Simulation summary

Task: estimate the r²SCAN+U result for 8H-barium manganite in P6$_3$/mmc, hexagonal.
Answer: Ba 5p orbital occupancy per atom 5.9, VBM-referenced center of mass of the occupied Ba 5p partial DOS -10.42 eV, Mn 3d orbital occupancy per atom 4.8, VBM-referenced center of mass of the occupied Mn 3d partial DOS -3.64 eV, O 2p orbital occupancy per atom 5.1 and VBM-referenced center of mass of the occupied O 2p partial DOS -2.18 eV

Task: estimate the r²SCAN+rVV10 result for triclinic CdC$_{12}$N$_2$H$_{10}$Br$_2$ in P-1, triclinic.
Answer: C 2p orbital occupancy per atom 2.8, VBM-referenced center of mass of the occupied C 2p partial DOS -4.96 eV, Br 4p orbital occupancy per atom 5.7 and VBM-referenced center of mass of the occupied Br 4p partial DOS -1.17 eV

Q: What does r2SCAN give for trigonal IrPd$_7$Pt$_4$ in P-3m1, trigonal?
A: The Ir 5d orbital occupancy per atom is 7.8, the mean energy of the filled iridium 5d states measured from the Fermi level is -3.43 eV, the Pd 4d orbital occupancy per atom is 9.2, the mean energy of the filled palladium 4d states measured from the Fermi level is -2.73 eV, the Pt 5d orbital occupancy per atom is 8.9 and the mean energy of the filled platinum 5d states measured from the Fermi level is -3.27 eV.

Q: What does r²SCAN+rVV10 give for cubic AgBiIn in F-43m, cubic?
A: The Ag 4d orbital occupancy per atom is 9.8, the mean energy of the filled silver 4d states measured from the Fermi level is -5.38 eV, the In 5s orbital occupancy per atom is 1.5, the mean energy of the filled indium 5s states measured from the Fermi level is -5.10 eV, the In 5p orbital occupancy per atom is 1.9 and the Bi 6s orbital occupancy per atom is 1.8.

Q: What does r2SCAN give for monoclinic Cu$_2$GaSSe$_2$ in Cc, monoclinic?
A: The Cu 3d orbital occupancy per atom is 9.6, the mean energy of the filled copper 3d states measured from the Fermi level is -2.25 eV, the Ga 4s orbital occupancy per atom is 1.0, the mean energy of the filled gallium 4s states measured from the Fermi level is -7.89 eV, the Ga 4p orbital occupancy per atom is 1.7 and the Se 4p orbital occupancy per atom is 4.7.

Task: estimate the r2SCAN result for orthorhombic Bi$_2$Ir$_2$NbSc in Pmn2$_1$, orthorhombic.
Answer: Bi 6s orbital occupancy per atom 1.6, VBM-referenced center of mass of the occupied Bi 6s partial DOS -11.85 eV, Bi 6p orbital occupancy per atom 3.5 and VBM-referenced center of mass of the occupied Bi 6p partial DOS -3.74 eV

Task: estimate the r²SCAN+rVV10 result for rhombohedral Cl$_8$Rb$_3$Tl$_3$Zn in R-3m, rhombohedral.
Answer: Rb 4p orbital occupancy per atom 6.0, VBM-referenced center of mass of the occupied Rb 4p partial DOS -9.21 eV, Tl 6s orbital occupancy per atom 1.9, VBM-referenced center of mass of the occupied Tl 6s partial DOS -2.97 eV, Tl 6p orbital occupancy per atom 0.7 and Zn 3d orbital occupancy per atom 10

Task: estimate the r²SCAN+U result for Sr3Mn2O6 in I4/mmm.
Answer: Mn 3d orbital occupancy per atom 5.0, VBM-referenced center of mass of the occupied Mn 3d partial DOS -3.85 eV, O 2p orbital occupancy per atom 5.2 and VBM-referenced center of mass of the occupied O 2p partial DOS -2.73 eV

Task: estimate the r²SCAN+U result for trigonal FeO$_6$RbTe in P312, trigonal.
Answer: Te 5p orbital occupancy per atom 1.2, VBM-referenced center of mass of the occupied Te 5p partial DOS -4.57 eV, O 2p orbital occupancy per atom 4.9 and VBM-referenced center of mass of the occupied O 2p partial DOS -1.89 eV

Q: What does r2SCAN give for Sc2Au2In in P4/mbm?
A: The In 5p orbital occupancy per atom is 2.6 and the mean energy of the filled indium 5p states measured from the Fermi level is -2.70 eV.

Task: estimate the r2SCAN result for MgHf3Fe8 in R3m.
Answer: Hf 5d orbital occupancy per atom 3.3, mean energy of the filled hafnium 5d states measured from the Fermi level -2.26 eV, Fe 3d orbital occupancy per atom 6.8 and mean energy of the filled iron 3d states measured from the Fermi level -2.28 eV

Task: estimate the r²SCAN+rVV10 result for tetragonal AsBaPd in I4$_1$md, tetragonal.
Answer: Ba 5p orbital occupancy per atom 6.0, mean energy of the filled barium 5p states measured from the Fermi level -13.08 eV, Pd 4d orbital occupancy per atom 9.4, mean energy of the filled palladium 4d states measured from the Fermi level -2.80 eV, As 4s orbital occupancy per atom 1.7 and mean energy of the filled arsenic 4s states measured from the Fermi level -10.43 eV

Task: estimate the r2SCAN result for tetragonal B$_2$FeMg$_2$Rh$_5$ in P4/mbm, tetragonal.
Answer: Fe 3d orbital occupancy per atom 6.4, mean energy of the filled iron 3d states measured from the Fermi level -3.80 eV, Rh 4d orbital occupancy per atom 8.4, mean energy of the filled rhodium 4d states measured from the Fermi level -2.92 eV, B 2p orbital occupancy per atom 2.5 and mean energy of the filled boron 2p states measured from the Fermi level -4.63 eV

Q: What does r2SCAN give for hexagonal Lu$_5$NiPb$_3$ in P6$_3$/mcm, hexagonal?
A: The Pb 6s orbital occupancy per atom is 1.4, the mean energy of the filled lead 6s states measured from the Fermi level is -9.20 eV, the Pb 6p orbital occupancy per atom is 3.1 and the mean energy of the filled lead 6p states measured from the Fermi level is -2.48 eV.

Q: What does r²SCAN+rVV10 give for SnSb2Te4 in R-3m?
A: The Sn 5s orbital occupancy per atom is 1.9, the VBM-referenced center of mass of the occupied Sn 5s partial DOS is -6.38 eV, the Sn 5p orbital occupancy per atom is 2.0, the Sb 5s orbital occupancy per atom is 1.9, the VBM-referenced center of mass of the occupied Sb 5s partial DOS is -9.23 eV and the Sb 5p orbital occupancy per atom is 2.8.

Task: estimate the r²SCAN+U result for triclinic Co$_2$FeO$_{24}$P$_6$V$_3$ in P1, triclinic.
Answer: Co 3d orbital occupancy per atom 7.1, VBM-referenced center of mass of the occupied Co 3d partial DOS -4.09 eV, Fe 3d orbital occupancy per atom 5.6, VBM-referenced center of mass of the occupied Fe 3d partial DOS -7.21 eV, V 3d orbital occupancy per atom 3.0 and VBM-referenced center of mass of the occupied V 3d partial DOS -3.85 eV

Task: estimate the r²SCAN+rVV10 result for CeI2Br2 in C2/c, monoclinic.
Answer: Ce 5d orbital occupancy per atom 2.1, Ce 4f orbital occupancy per atom 1.0, VBM-referenced center of mass of the occupied Ce 4f partial DOS -0.72 eV, I 5p orbital occupancy per atom 5.1, VBM-referenced center of mass of the occupied I 5p partial DOS -1.26 eV and Br 4p orbital occupancy per atom 5.2

Q: What does r²SCAN+U give for monoclinic F$_{15}$TiZr$_3$ in C2/c, monoclinic?
A: The Zr 4d orbital occupancy per atom is 1.4, the VBM-referenced center of mass of the occupied Zr 4d partial DOS is -7.45 eV, the Ti 3d orbital occupancy per atom is 1.9, the VBM-referenced center of mass of the occupied Ti 3d partial DOS is -3.42 eV, the F 2p orbital occupancy per atom is 5.6 and the VBM-referenced center of mass of the occupied F 2p partial DOS is -5.88 eV.

Q: What does r²SCAN+rVV10 give for monoclinic Cl$_2$HoI in C2/m, monoclinic?
A: The Ho 5d orbital occupancy per atom is 1.7, the I 5p orbital occupancy per atom is 5.3, the VBM-referenced center of mass of the occupied I 5p partial DOS is -0.75 eV, the Cl 3p orbital occupancy per atom is 5.4 and the VBM-referenced center of mass of the occupied Cl 3p partial DOS is -2.39 eV.

Task: estimate the r²SCAN+rVV10 result for orthorhombic HgSeSn in Cmcm, orthorhombic.
Answer: Hg 5d orbital occupancy per atom 10, mean energy of the filled mercury 5d states measured from the Fermi level -6.67 eV, Sn 5s orbital occupancy per atom 1.8, mean energy of the filled tin 5s states measured from the Fermi level -6.38 eV, Sn 5p orbital occupancy per atom 2.0 and Se 4p orbital occupancy per atom 4.5

Task: estimate the r2SCAN result for monoclinic calcium selenite in P2$_1$, monoclinic.
Answer: Se 4p orbital occupancy per atom 2.1, VBM-referenced center of mass of the occupied Se 4p partial DOS -4.74 eV, O 2p orbital occupancy per atom 5.0 and VBM-referenced center of mass of the occupied O 2p partial DOS -2.52 eV

Q: What does r²SCAN+rVV10 give for monoclinic AuLa$_5$S$_4$ in C2/m, monoclinic?
A: The La 5d orbital occupancy per atom is 2.1, the mean energy of the filled lanthanum 5d states measured from the Fermi level is -2.96 eV, the La 4f orbital occupancy per atom is 0.2, the mean energy of the filled lanthanum 4f states measured from the Fermi level is -2.72 eV, the Au 5d orbital occupancy per atom is 9.5 and the mean energy of the filled gold 5d states measured from the Fermi level is -5.25 eV.

Task: estimate the r2SCAN result for monoclinic FO$_5$Pr$_2$Sb in P2$_1$/c, monoclinic.
Answer: O 2p orbital occupancy per atom 5.0, VBM-referenced center of mass of the occupied O 2p partial DOS -1.78 eV, F 2p orbital occupancy per atom 5.5 and VBM-referenced center of mass of the occupied F 2p partial DOS -3.69 eV